Simulation summary

At the r2SCAN+U level, BaZnCo2F8 [#2] shows an average QTAIM charge of Ba of 1.74 e, an average QTAIM charge of Zn of 1.53 e, an average QTAIM charge of Co of 1.53 e and an average QTAIM charge of F of -0.79 e.
According to HSE, W2AlC [#194] has a density of states within about 0.2 eV of the Fermi energy of 0.408 states/eV per atom.
At the r²SCAN level, NaBH4 [P42/nmc] shows a powder SHG coefficient of 0.00 pm/V and a largest second-harmonic generation d coefficient for all-parallel polarisations of 0.00 pm/V.
At the r2SCAN with HSE06 band edges level, a selenium vacancy (V_Se) in Ag2GaBSe4 [#82] shows a trap level Et − Ev (2+/0) of 0.44 eV, a trap depth Ec − Et (2+/0) of 1.50 eV, a trap level Et − Ev (0/1-) of 1.64 eV, a trap depth Ec − Et (0/1-) of 0.30 eV, a trap level Et − Ev (1-/2-) of 1.81 eV and a trap depth Ec − Et (1-/2-) of 0.12 eV.
At the r²SCAN level, CaAu4Zn2Sn [#166] shows an optical dielectric constant (real part, 633 nm) of -15 and an imaginary part of the dielectric constant at a wavelength of 633 nm of 22.
At the r2SCAN+U and HSE06 level, SrV2(P2O7)2 [P-1] shows a maximum polar-mode LO frequency ωLO of 1288 cm⁻¹.
At the r²SCAN level, CrPd6Cu3 [#11] shows a V/N of 13.9 Å3/atom.
According to r²SCAN, Ti4AuSnN2 [#187] has a wavelength of the reflectance dip of 680 nm and a reflectance at the dip of 51 %.
At the r2SCAN + SOC level, Y12Co6Sn [#204] shows an orbital moment μL of Y for spins parallel to the a axis of -0.004 μ_B and an orbital moment μL of Co for spins parallel to the a axis of 0.044 μ_B.
At the r2SCAN+rVV10 level, RbLaCdSe3 [#63] shows a principal component of the electric field gradient at the rubidium site of 0.46 ×10²¹ V/m², an asymmetry parameter of the electric field gradient at Rb of 0.80, a magnitude of CQ(Rb) of 1.50 MHz, a highest Rb NQR frequency of 0.826 MHz, a principal component of the electric field gradient at the lanthanum site of 5.66 ×10²¹ V/m² and an asymmetry parameter of the electric field gradient at La of 0.72.
At the M06-HF level, Rb substituting for Cs (next to 1 Cl and 5 I) in Cs4ClI3 [Cmmm] (1 in 16) shows a calculated maximum gap around the Fermi energy of 9.157 eV and a calculated E_LUMO − E_HOMO of 9.157 eV.
At the r²SCAN level, Mg2NiP [#38] shows a ΔHf of -0.46 eV per atom.
At the HSE06 + SOC level, electrons as charge carriers in Bi4Ta2O11 [#2] shows a peak thermoelectric power factor per relaxation time at 300 K of 7.3 ×10¹⁰ W/(m K² s), a peak thermoelectric power factor per relaxation time at 600 K of 9.9 ×10¹⁰ W/(m K² s) and a peak thermoelectric power factor per relaxation time at 900 K of 11 ×10¹⁰ W/(m K² s).
At the r²SCAN level, Pd6PtAu5 [#71] shows a mean Bader atomic volume of palladium of 14.9 Å³, a mean Bader atomic volume of platinum of 17.1 Å³ and a mean Bader atomic volume of gold of 17.0 Å³.
At the r²SCAN level, Ti4ZnPN2 [P-6m2] shows an optical dielectric constant (real part, 633 nm) of 2.9 and an imaginary part of the dielectric constant at a wavelength of 633 nm of 19.
At the r²SCAN level, a neutral platinum-on-sulfur antisite defect (Pt_S) in a sheet of PtS2 (periodic cell with 36 atoms) (remark: doubtful) shows an EA of 4.50 eV.
At the r2SCAN + SOC level, MgBe2As2 [#164] (remark: The undoped crystal's own electrons and holes change the coefficient by 10 μV/K or more up to 10¹⁸ per cm³ at 900 K, and the second set's often at heavier doping and lower temperature too. Those values hang on the gap, and on giving electrons and holes the same relaxation time. r2SCAN usually makes a gap too narrow. HSE06 gives these bands a gap of 0.84 eV) shows an intrinsic Seebeck coefficient at 600 K with DOS scattering of -265 μV/K and an intrinsic Seebeck coefficient at 900 K with DOS scattering of -262 μV/K.
At the r2SCAN+rVV10 level, the (105) surface plane of Y4PtSe3 [#139] shows a surface energy per unit area of 1.07 J/m^2.
According to r2SCAN+rVV10 with HSE06 band edges, 1L HfSe2/W(100) (remark: this method failed a lab check: a barrier's change between two contacts, against spectra) has a ΦBn of 0.224 eV and a ΦBp of 0.913 eV.
At the r²SCAN level, BaAgF4 [#140] shows an average second-order on-site IFC of Ag atoms of 227 N/m, an average second-order on-site IFC of Ba atoms of 117 N/m and an average second-order on-site IFC of F atoms of 79 N/m.
According to r²SCAN, Pb4Pt2Sb2O13 [#44] has an energy above the convex hull of 0.0 meV/atom, a crystal binding energy relative to isolated atoms of 4.32 eV per atom, a ρ of 9.64 g/cc and a formation enthalpy with spin-orbit coupling of -1.195 eV per atom.
At the r²SCAN level, Ag2HgGeSeS3 [#8] shows a V/N of 23.9 Å3/atom.
According to HSE, a tellurium–vacancy defect pair (Te_As–V_As) in cubic GaAs (remark: the host may rearrange around Te_As–v_As(0); Te_As–v_As can rearrange into a lower defect) has a metastable trap level Et − Ev (1+/0) of 0.35 eV and a metastable trap depth Ec − Et (1+/0) of 0.99 eV.
According to r2SCAN+U, K2USbO6 [#225] has a magnitude of the spin contribution to the uranium magnetic moment in the presence of SOC of 0.83 μ_B.
At the r²SCAN level, ScMnSi2 [Pbam] shows an orbital-resolved DOS at EF for Sc 3d (eV⁻¹ per Sc atom) of 0.34, an orbital-resolved DOS at EF for Mn 3d (eV⁻¹ per Mn atom) of 0.50 and an orbital-resolved DOS at EF for Si 3p (eV⁻¹ per Si atom) of 0.10.
At the r²SCAN level, Sc6Sn2C [Fm-3m] shows an interband imaginary permittivity ε″ at 3 eV of 12 and an interband imaginary permittivity ε″ at 5 eV of 12.
According to r2SCAN+rVV10, Rb3Y2ThS6 [C2/m] has a 3p-projected electron count per S site in the occupied bands of 4.9 and a centre of gravity of the occupied S 3p states with respect to the Fermi energy of -4.41 eV.
According to SCAN+rVV10, TiPdSi [#189] has a V/N of 14.5 Å3/atom.
At the r2SCAN+rVV10 level, face-centered cubic Au(111) on top of wurtzite-derived Mg2PN3(100) shows a minimum distance across the interface d_min of 2.25 angstrom and a dipole-induced potential shift at the interface of 2.01 eV.
At the r2SCAN+U level, FeSc(AsO4)2 [#119] (at a temperature of 300 K) shows a third-order force as a percentage of the second-order force for classical thermal displacements of 15, a 4ph percentage of the scattering rate of heat-carrying modes of 14 and a Wigner coherence term as a percentage of total κL of 19.
At the r²SCAN level, Zr5Ge3 [#140] shows an incompressibility of 127 GPa.
According to r²SCAN, Ba2SnS3F2 [#62] has a maximum phonon frequency of 420 cm⁻¹, a mean phonon frequency of 179 cm⁻¹, a Debye temperature ΘD based on the mean phonon frequency ⟨ω⟩ of 343 K, a widest gap in the phonon density of states of 23 cm⁻¹, a phonon zero-point energy EZP of 33.2 meV/atom and a cV(298 K) of 0.351 J/(g K).